DFT results

r²SCAN predicts that Mg2TiO4 [Cmmm] has a volume of the conventional unit cell of 150.2 Å³ and a number of atoms in the cell of 14.
r²SCAN gives Zr11Rh4In9 [Cmmm] a volume of the conventional unit cell (Z = 2) of 997.0 Å³ and a volume per atom of 20.77 Å³.
SevenNet-l3i5 (machine-learned potential) gives Fe3CoPdNi [Cm, #8] a volume of the conventional unit cell of 147.1 Å³, a number of atoms in the cell of 12 and a volume per atom of 12.26 Å³.
r²SCAN gives Ga6PAs4Sb [P3m1, #156] a volume of the conventional unit cell of 279.5 Å³ and a number of formula units Z of 1.